Task: estimate the band alignment in G0W0 (on r2SCAN's bands) result for a CsLa₂PS₂(0001) slab (P3̄m1, No. 164).
Answer: E_vac − E_VBM at the G0W0 level 2.07 eV and depth of the G0W0 conduction band minimum below the vacuum level at the most stable surface 0.15 eV

Task: estimate the band alignment in G0W0 (on r2SCAN's bands) result for the (110) surface of GeSe₂ (germanium diselenide) (Fdd2, No. 43).
Answer: E_vac − E_VBM at the G0W0 level 6.93 eV, E_vac − E_CBM (G_0W_0) 4.01 eV, conduction-band margin for H₂ generation at pH 7 from one-shot GW 0.02 eV, O₂/H₂O redox energy at pH 7 relative to the G0W0 quasiparticle VBM 1.67 eV and lower of the G0W0 driving forces for HER and OER on the most stable facet at pH 7 0.02 eV

Q: What does G0W0 from r2SCAN, with the vacuum from r2SCAN give for a LaGaTe₂(011) slab (P2₁/m, No. 11) (remark: about 1.2 eV more on a face of like energy)?
A: The E_vac − E_VBM at the G0W0 level is 5.00 eV and the E_vac − E_CBM (G_0W_0) is 3.28 eV.

Task: estimate the band alignment in G0W0 (on r2SCAN's bands) result for a Sb₃AsTe₆(0001) slab (R3m, No. 160).
Answer: E_vac − E_VBM at the G0W0 level 5.15 eV and depth of the G0W0 conduction band minimum below the vacuum level at the most stable surface 4.74 eV

Q: What does band alignment in G0W0 (on r2SCAN's bands) give for a CdZn₂S₃(010) slab (Cc, No. 9)?
A: The E_vac − E_VBM at the G0W0 level is 7.22 eV and the depth of the G0W0 conduction band minimum below the vacuum level at the most stable surface is 4.07 eV.